LiAgSnBr4 [Imma, #74] by r²SCAN+rVV10 => energy above hull (E_hull) 45 meV per atom, cohesive energy 2.96 eV per atom, mass per unit volume 4.58 g/cm^3, energy of formation including the spin-orbit interaction -0.924 eV per atom
beta-aluminum titanate by DFT (r2SCAN) => energy above hull (E_hull) 23 meV per atom, cohesive energy 6.55 eV per atom, mass per unit volume 3.72 g/cm^3; vs measured: density 3.62 g/cm³ (orthorhombic)
Ba2BiMnS5 [Cmc21, #36] by r²SCAN+rVV10 => energy above hull (E_hull) 43 meV per atom, cohesive energy 4.35 eV per atom, mass per unit volume 4.88 g/cm^3, energy of formation including the spin-orbit interaction -1.446 eV per atom
Y2Co2O7 [R-3, #148] by r²SCAN+U => energy above hull (E_hull) 56 meV per atom, mass per unit volume 5.70 g/cm^3
CdAlSbSe [R3m] by r²SCAN+rVV10 => energy above hull (E_hull) 0.0 meV per atom, cohesive energy 3.16 eV per atom, mass per unit volume 4.93 g/cm^3, energy of formation including the spin-orbit interaction -0.511 eV per atom
MgFeCr4O8 [Cm, #8] by r²SCAN+U => energy above hull (E_hull) 2 meV per atom, mass per unit volume 4.71 g/cm^3
Sb3O4Cl [P2/c] by DFT (r2SCAN) => energy above hull (E_hull) 4 meV per atom, cohesive energy 3.91 eV per atom, mass per unit volume 5.26 g/cm^3, energy of formation including the spin-orbit interaction -1.357 eV per atom
C18H15FO [Pc] by r²SCAN+rVV10 => energy above hull (E_hull) 247 meV per atom, cohesive energy 5.13 eV per atom, mass per unit volume 1.38 g/cm^3
BaVOF4 [Pca21, #29] by r²SCAN+U => energy above hull (E_hull) 0.0 meV per atom, mass per unit volume 4.81 g/cm^3
MgCoMnF6 [P-31c, #163] by r²SCAN+U => energy above hull (E_hull) 19 meV per atom, mass per unit volume 3.95 g/cm^3
C6H10HgO2 [P21/c, #14] by r²SCAN+rVV10 => energy above hull (E_hull) 182 meV per atom, cohesive energy 4.26 eV per atom, mass per unit volume 2.93 g/cm^3, energy of formation including the spin-orbit interaction -0.258 eV per atom
Na4TbY3Te8 [R-3m, #166] by r²SCAN+rVV10 (remark: 4f levels left out) => energy above hull (E_hull) 0.0 meV per atom, mass per unit volume 5.13 g/cm^3, energy of formation including the spin-orbit interaction -1.564 eV per atom